DFT results

Q: What does r2SCAN with HSE06 band edges give for a W atom occupying a Ta lattice site in strontium tantalum nitride (Sr2TaN3) (C2/c)?
A: The number of unpaired electrons (q = +1) is 0.00, the number of unpaired electrons (q = 0) is 1 and the number of unpaired electrons (q = -1) is 0.00.